Compound, Symmetry, Functional, Result
Al7As3Bi4, R3m, PBEsol, cell volume (hexagonal axes) 1170 Å³; number of formula units Z 3
Na2Au3Be, R-3m, r2SCAN, cell volume (hexagonal axes) 317.9 Å³; number of atoms in the cell 18
Sc6TeO12, R-3, HSE06, "cell volume (hexagonal axes, Z = 3) 645.2 Å³"
Cd3In2GaSb3S3, Cm, MACE-MPA-0 (machine-learned potential), cell volume (24 atoms) 723.8 Å³
AlTe, R3m, r2SCAN+D3(BJ), "cell volume (hexagonal axes, 12 atoms) 375.0 Å³"
Pr3Rh2Sn2, Pbcm, r2SCAN, cell volume 703.6 Å³; number of atoms in the cell 28
Cs2PbGeI6, Pmc2_1, SevenNet-0 (machine-learned potential), cell volume 928.9 Å³; number of formula units Z 2
CsMg3CdBi3, Pmm2, MACE-MPA-0 (machine-learned potential), cell volume 278.6 Å³; number of atoms in the cell 8
AuAg4, I4/m, HSE06, cell volume (10 atoms) 176.8 Å³
YGe4, Cmmm, r2SCAN, cell volume 407.8 Å³; number of formula units Z 4
TlLa15O24, R-3, r2SCAN, "cell volume (hexagonal axes, Z = 3) 2183 Å³"
CsRbPb2I6, P4/mmm, MACE-MPA-0+D3(BJ) (machine-learned potential), cell volume 501.8 Å³; number of formula units Z 1; volume per atom 50.18 Å³
CaLuTaN3, C2/m, HSE06, cell volume (24 atoms) 296.6 Å³; volume per atom 12.36 Å³
double perovskite Sr2FeWO6, -, r2SCAN+U, cell volume (20 atoms) 253.8 Å³; volume per atom 12.69 Å³
FeIr5, Amm2, r2SCAN, cell volume 167.4 Å³; number of atoms in the cell 12
FeGaO3, Cm, r2SCAN+U, cell volume 216.8 Å³; number of formula units Z 4
Ni2AuIn2, P3m1, SG4, cell volume 82.93 Å³; number of atoms in the cell 5; volume per atom 16.59 Å³
AgCuBr6, P312, PBEsol, cell volume 193.1 Å³; number of atoms in the cell 8
TaB, Cmcm, BLYP, cell volume (8 atoms) 93.95 Å³
HfTiSi4C6, Cm, MACE-MPA-0 (machine-learned potential), cell volume (24 atoms) 283.7 Å³
AgAlTe2, I-42d, r2SCAN+rVV10, cell volume 483.7 Å³; number of atoms in the cell 16; volume per atom 30.23 Å³
ZnMnTe2, Cm, PET-OMat-S+D3(BJ) (machine-learned potential), cell volume 235.1 Å³; number of atoms in the cell 8
Ti4Pd3Cu4, Immm, r2SCAN, cell volume 310.9 Å³; number of formula units Z 2
BiSbSe3, Immm, PBEsol, cell volume (Z = 4) 527.2 Å³